trigonal WNbC (P3m1, no. 156)
functional: DFT-PBE
cell volume V (Z = 1): 39.89 Å³
volume per atom: 13.30 Å³

rhombohedral Ga$_4$B$_3$Sb$_7$ (R3, no. 146)
functional: MACE-MPA-0 (machine-learned potential)
cell volume V (hexagonal axes, Z = 3): 1019 Å³

rhombohedral Au$_3$Mg$_4$Ge (R-3m, no. 166)
functional: rMS-RPBEl
cell volume V (hexagonal axes, 24 atoms): 432.9 Å³

trigonal Mg$_2$CaSbAs (P3m1, no. 156)
functional: r²SCANh
cell volume V (Z = 1): 128.8 Å³

KCuPdF6 (P2)
functional: DFT-r2SCAN
cell volume V (18 atoms): 289.3 Å³

perovskite SnBaO$_3$
functional: DFT-PBEsol
cell volume V (5 atoms): 70.10 Å³
volume per atom: 14.02 Å³

rhombohedral TaBi$_{15}$Ba$_{24}$O$_{64}$ (R3m, no. 160)
functional: DFT-r2SCAN
cell volume V (hexagonal axes, 312 atoms): 5775 Å³

MgZrMn4 (F-43m)
functional: DFT-r2SCAN
cell volume V (24 atoms): 396.5 Å³

cubic ZrTe$_2$ (Fd-3m, no. 227)
functional: BLYP
cell volume V (48 atoms): 1697 Å³

In₂GaAlP₄ (#156)
functional: PET-OMAD-S (machine-learned potential)
cell volume V: 182.4 Å³
number of formula units Z: 1

orthorhombic Hf$_3$BN$_2$ (Immm, no. 71)
functional: DFT-r2SCAN
cell volume V: 148.1 Å³
number of atoms in the cell: 12
volume per atom: 12.34 Å³

hexagonal AlB$_2$Sb$_3$ (P-6m2, no. 187)
functional: PBE+D3(BJ)
cell volume V: 263.1 Å³
number of formula units Z: 2
volume per atom: 21.93 Å³

hexagonal AuCN (P6mm, no. 183)
functional: optB86b-vdW
cell volume V (3 atoms): 49.53 Å³
volume per atom: 16.51 Å³

rock salt ZnTe (Fm-3m, no. 225)
functional: PET-OMAD-S (machine-learned potential)
cell volume V: 181.4 Å³
number of formula units Z: 4
volume per atom: 22.67 Å³

tetragonal TiZrCa$_2$O$_6$ (P4/mmm, no. 123)
functional: r²SCAN+rVV10
cell volume V: 125.8 Å³
number of formula units Z: 1

tetragonal AlFe$_2$Mo (I4/mmm, no. 139)
functional: EAM (force field)
remark: doubtful
cell volume V (8 atoms): 109.3 Å³

1:2 ordered perovskite Ta$_2$MgBa$_3$O$_9$
functional: r²SCAN+rVV10
cell volume V: 203.4 Å³
number of formula units Z: 1

tetragonal ordered Hf$_{0.5}$Ti$_{0.5}$O$_2$ (P-42$_1$m, no. 113)
functional: DFT-PBEsol
cell volume V: 136.7 Å³
number of atoms in the cell: 12

tetragonal Rh$_9$CrMg$_2$ (P4/mmm, no. 123)
functional: DFT-r2SCAN
cell volume V (12 atoms): 167.6 Å³

CaCu5-type Co$_5$Y
functional: DFT-PBEsol
cell volume V: 78.59 Å³
number of atoms in the cell: 6

hexagonal BiBa (P6$_3$/mmc, no. 194)
functional: optPBE-vdW
cell volume V: 183.9 Å³
number of atoms in the cell: 4
volume per atom: 45.97 Å³

Al2RuPd (Fm-3m)
functional: DFT-r2SCAN
cell volume V: 216.5 Å³
number of formula units Z: 4
volume per atom: 13.53 Å³

rhombohedral AlBNP (R3m, no. 160)
functional: DFT-PBEsol
cell volume V (hexagonal axes): 268.2 Å³
number of formula units Z: 6
volume per atom: 11.17 Å³

Rb2PdAu2(CN)4 (P-1)
functional: r²SCANh
cell volume V: 276.5 Å³
number of atoms in the cell: 13
volume per atom: 21.27 Å³

PbGe5Si2 (Pmm2)
functional: GFN1-xTB (tight binding)
cell volume V (8 atoms): 204.9 Å³

orthorhombic Bi$_2$Se$_3$
functional: r²SCAN+rVV10
cell volume V (Z = 4): 569.0 Å³

trigonal PuTlNaCl$_6$ (P-31c, no. 163)
functional: r²SCAN+U
cell volume V: 584.6 Å³
number of formula units Z: 2

BaHo2ZnO5 (Pnma)
functional: RPBE
cell volume V (Z = 4): 519.5 Å³
volume per atom: 14.43 Å³

monoclinic RhCs$_4$O$_4$ (C2/m, no. 12)
functional: DFT-r2SCAN
cell volume V (Z = 2): 442.3 Å³

monoclinic Zn$_2$Mg$_2$HgSeTe$_4$ (Cm, no. 8)
functional: PET-OMat-S (machine-learned potential)
cell volume V: 1263 Å³
number of formula units Z: 4

tetragonal AlPt$_2$Ti (P4/mmm, no. 123)
functional: DFT-PBEsol
cell volume V: 58.26 Å³
number of atoms in the cell: 4
volume per atom: 14.56 Å³

hexagonal AlRuTi$_4$C$_2$ (P-6m2, no. 187)
functional: DFT-HSE06
cell volume V: 104.2 Å³
number of atoms in the cell: 8